First-principles data

At the r²SCAN level, interstitial chlorine segregated at the PtSi(110)/Si(111) interface (impurity sheet density 1.3×10¹⁴ cm⁻²) (remark: another sort of site lies lower; a lone dopant may differ; an idealized interface; this method failed its lab check) shows an E(interstitial in Si interior) − E(main interface site) of 2.62 eV, a ΔE (main interface site → interfacial interstitial site) of 0.00 eV, a relative energy when substituting for Si in the first PtSi atomic layer (main interface site = 0) of -0.27 eV, a site energy when replacing silicon in the interior of PtSi, with the main interface site taken as zero of 3.00 eV, a ΔE (interstitial in PtSi interior minus main interface site) of 5.04 eV and a site energy when replacing platinum in the interior of PtSi, with the main interface site taken as zero of 3.07 eV. According to r²SCAN, La in place of Ti at the interface of Ti3SiC2(0001) on 4H-SiC(0001) (3.05×10¹⁴ per cm²) (remark: a lone dopant may differ; an idealized interface; this method failed its lab check on Si and Ge) has a relative energy when substituting for Ti in the first Ti3SiC2 atomic layer (main interface site = 0) of 0.00 eV and a site energy when replacing titanium in the interior of Ti3SiC2, with the main interface site taken as zero of -0.53 eV. According to HSE, substitutional S on the Ge site at the GaAs/Ge(001) interface (impurity sheet density 1.55×10¹⁴ cm⁻²) has a relative energy when substituting for Ge in the bulk-like region of Ge (main interface site = 0) of 0.74 eV and an energy for Ge-site substitution in the second atomic layer of Ge with respect to the main interfacial site of 0.00 eV. According to r²SCAN, Hf_Si substitutional defect at the Si(001)-SiO2 interface, abrupt-interface model (impurity sheet density 1.69×10¹⁴ cm⁻²) (remark: energies inside the oxide are probably several eV too high; an idealized interface; this method failed its lab check) has a relative energy when substituting for Si in the bulk-like region of Si (main interface site = 0) of 3.91 eV, an energy change on moving the solute from the main interface site to a substitutional site in the 6th Si atomic layer of 3.88 eV, a dopant energy on the Si lattice site in the third Si atomic layer from the interface, relative to the primary interface site of 3.85 eV, a total energy with the impurity replacing Si in the first atomic layer of Si minus that with it at the main interface site of 1.03 eV, an energy difference between the Si-substitutional interface site and the main interface site (former minus latter) of 0.00 eV and a site energy when replacing silicon in the interior of SiO2, with the main interface site taken as zero of 0.23 eV.